Calculated properties

* Sn(SO3)2 (space group No. 14): DFT (r2SCAN) conduction-band effective mass 0.82 m_0
* GaGe2Sb (space group No. 122): hybrid DFT (HSE06) stiffness matrix element C44 49.86 GPa, Hill-averaged Poisson ratio 0.216, theoretical Vickers hardness (H_v, empirical model) 6.108 GPa, polycrystalline longitudinal sound velocity 4.571 km s⁻¹, polycrystalline transverse sound velocity 2.751 km s⁻¹, Debye temperature from elastic constants 305.1 K
* C8H10N4O4 (space group No. 2): r2SCAN+rVV10 average Bader volume of C 7.9 Å^3, average Bader volume of H 4.2 Å^3, average Bader volume of O 16.6 Å^3, average Bader volume of N 13.9 Å^3
* TaW3 (space group Immm), (001) surface: DFT (r2SCAN) surface energy per unit area 3.37 J m-2
* orthorhombic Ag3PSe4(010)/cubic AlP(111)A: r2SCAN+rVV10 with HSE06 band edges valence band discontinuity ΔE_v (positive if higher in Ag3PSe4) 0.0320 eV, conduction band discontinuity ΔE_c (positive if higher in Ag3PSe4) -0.905 eV
* PtAgZn2 (space group No. 47): DFT (r2SCAN) bare intraband plasma frequency ħω_p 7.80 eV, minimum unscreened ħω_p over polarizations 6.94 eV, plasmonic figure of merit −ε′/ε″ at 633 nm 2.0, solar-weighted absorptance of an optically thick sample 26 %, light transmittance τ_v of a 10 nm layer 50 %, width of the hyperbolic region 0.00 eV
* sederholmite (NiSe): DFT (r2SCAN) lattice vibrational free energy at 50 K 28 meV per atom, lattice vibrational free energy at 100 K 25 meV per atom, lattice vibrational free energy at 200 K 6 meV per atom, lattice vibrational free energy at 298 K -25 meV per atom, lattice vibrational free energy at 600 K -161 meV per atom, lattice vibrational free energy at 1000 K -402 meV per atom
* Dy2ReO5 (space group No. 87): DFT (r2SCAN) shortest Re–O bond length 1.91 Å, shortest Dy–O bond length 2.26 Å
* InSeS (space group No. 14), calculated at 300 K: r2SCAN+rVV10 frequency at 50% cumulative lattice thermal conductivity 32 cm-1, frequency at 90% cumulative lattice thermal conductivity 83 cm-1
* MnP-type RhSb(011) slab, terminated by Sb over Rh: DFT (r2SCAN) Δz of surface Sb (positive away from the slab center) -0.02 Å
* MgZn2O3 (space group No. 71), positive charge carriers (holes): r2SCAN with spin–orbit coupling thermopower at 900 K for a doping level of 1e+18 cm⁻³ 860 uV/K, thermopower at 900 K for a doping level of 1e+19 cm⁻³ 662 uV/K, thermopower at 900 K for a doping level of 1e+20 cm⁻³ 464 uV/K, thermopower at 900 K for a doping level of 1e+21 cm⁻³ 271 uV/K
* TaCo2As3 (space group No. 187): r2SCAN+rVV10 net magnetization 0.00 μB per atom
* BiTe2(01-11) slab (space group No. 164): r2SCAN+rVV10 (remark: perhaps lowered by a distortion) surface energy per unit area 0.29 J m-2
* TaAs2 (space group C2/m): r2SCAN with spin–orbit coupling (remark: The undoped crystal's own electrons and holes change the coefficient by 10 μV/K or more up to 10²⁰ per cm³ at 300 K, up to 10²⁰ at 600 K and up to 10²¹ at 900 K, and the second set's often at heavier doping and lower temperature too. Those values, of which some even have their sign reversed, hang on the overlap, and on giving electrons and holes the same relaxation time. r2SCAN can close a real gap. HSE06 gives these bands no gap) intrinsic σ/τ along the most conductive axis at 300 K 24 ×10¹⁸ per Ω m s, intrinsic σ/τ along the most conductive axis at 600 K 31 ×10¹⁸ per Ω m s, intrinsic σ/τ along the most conductive axis at 900 K 40 ×10¹⁸ per Ω m s, σ_2/τ (undoped, 300 K) 21 ×10¹⁸ per Ω m s, σ_2/τ (undoped, 600 K) 27 ×10¹⁸ per Ω m s, σ_2/τ (undoped, 900 K) 36 ×10¹⁸ per Ω m s
* RbSc(SeO3)(SeO4) (space group R-3m): r2SCAN with spin–orbit coupling valence-band spin splitting Δ_v 0.00 meV, valence-band linear Rashba/Dresselhaus spin-splitting coefficient 0.00 eV Å, spin splitting Δ_CB 0.00 meV, conduction-band spin-splitting constant α 0.00 eV Å
* BaRu2Ge2 (space group Fddd), electrons: r2SCAN with spin–orbit coupling (remark: The undoped crystal's own electrons and holes change the coefficient by 10 μV/K or more up to 10²¹ per cm³ at 300 K, up to 10²¹ at 600 K and up to 10²¹ at 900 K, and the second set's often at heavier doping and lower temperature too. Those values, of which some even have their sign reversed, hang on the overlap, and on giving electrons and holes the same relaxation time. HSE06 gives these bands no gap) (S²σ/τ)_max at T = 300 K 2.4 ×10¹⁰ W/(m K² s), (S²σ/τ)_max at T = 600 K 2.6 ×10¹⁰ W/(m K² s), (S²σ/τ)_max at T = 900 K 2.9 ×10¹⁰ W/(m K² s)
* AgAuC2O6 (space group No. 148), m/n superlattice, m = 1, n = 1: DFT (r2SCAN) formation enthalpy -0.80 eV/atom
* La2MoO6 (space group No. 121): DFT (r2SCAN) volumetric mass density 5.23 g/cm3, decomposition energy (negative if stable) 84 meV per atom, cohesive energy (E_coh) 6.49 eV/atom
* YRuVO6 (space group No. 2): r2SCAN+rVV10 V/N 11.3 A^3/atom
* Nb4WRh (space group No. 10): DFT (r2SCAN) DOS at E_F 0.75 per eV per atom
* RhPd8Zn2 (space group C2/m): DFT (r2SCAN) average Bader volume of Rh 15.2 Å^3, average Bader volume of Pd 15.3 Å^3, average Bader volume of Zn 10.9 Å^3
* CaMgZnAs2 (space group No. 156), temperature: 900, bands: hse06, carriers: electrons, doping: 19: AMSET without the carriers' screening of phonons (r2SCAN's bands fitted to HSE06's, with spin-orbit coupling) S (AMSET, n_e = 10¹⁹ cm⁻³, T = 900 K) -450 uV/K, n-type PF_max at 900 K calculated with AMSET 42.2 μW/(cm K²), (S²σ)_max along the best-performing axis (n-type, T = 900 K, AMSET) 59.1 μW/(cm K²), AMSET peak σS² along the most favourable axis divided by σS² along the least favourable axis at equal n-type doping and 900 K 7.2, peak dimensionless figure of merit for electron carriers at 900 K with an assumed phonon thermal conductivity κ_ph 1.53
* Zn2Al2S5 (space group No. 4), positive charge carriers (holes): r2SCAN with spin–orbit coupling (S²σ/τ)_max at T = 300 K 6.9 ×10¹⁰ W/(m K² s), (S²σ/τ)_max at T = 600 K 15 ×10¹⁰ W/(m K² s), (S²σ/τ)_max at T = 900 K 21 ×10¹⁰ W/(m K² s)
* C8H16Cl2O4Pu (space group P-1): r2SCAN+rVV10 electron effective mass for density of states calculations 19 m_0, effective density of states in the conduction band at 300 K 2.1e+21 cm⁻³, CB1–CB2 separation within the CBM spin channel 0.00 eV, energy distance to the bottom of the conduction band of opposite spin 0.26 eV, hole effective mass m_h* 20 m_0, valence-band density-of-states effective mass 7.4 m_0
* LaAg3Si2 (space group No. 12): DFT (r2SCAN) shortest Si–Si bond length 2.30 Å, shortest Ag–Si bond length 2.56 Å, shortest La–Si bond length 3.18 Å
* Al19CrO30 (space group No. 1): r2SCAN+U shortest Al–O bond length 1.83 Å, shortest Cr–O bond length 1.95 Å
* SrO2 (space group No. 15): DFT (r2SCAN) strongest IR peak position 225 cm-1, maximum IR mode intensity 207 km/mol, total integrated IR intensity 772 km/mol, highest polar longitudinal optical phonon frequency 414 cm-1
* NaPaOS2 (space group Cmcm): DFT (r2SCAN) average partial charge on sodium by Bader partitioning 0.87 e, average partial charge on protactinium by Bader partitioning 2.58 e, average partial charge on oxygen by Bader partitioning -1.20 e, average partial charge on sulfur by Bader partitioning -1.13 e
* Li2YUF8 (space group No. 82): r2SCAN+U effective mass of electrons in the (001) plane 14 m_0, electron effective mass along c 14 m_0
* ScCoGe (space group No. 62): DFT (r2SCAN) lattice vibrational free energy at 50 K 37 meV per atom, lattice vibrational free energy at 100 K 34 meV per atom, lattice vibrational free energy at 200 K 20 meV per atom, lattice vibrational free energy at 298 K -4 meV per atom, lattice vibrational free energy at 600 K -122 meV per atom, lattice vibrational free energy at 1000 K -337 meV per atom
* K2ReH9 (space group No. 189), at the r²SCAN equilibrium geometry: hybrid DFT (HSE06) theoretical VBM–CBM gap 6.43 eV
* MgPd3Zn3 (space group No. 166): DFT (r2SCAN) average partial charge on magnesium by Bader partitioning 1.58 e, average partial charge on palladium by Bader partitioning -0.85 e, average partial charge on zinc by Bader partitioning 0.33 e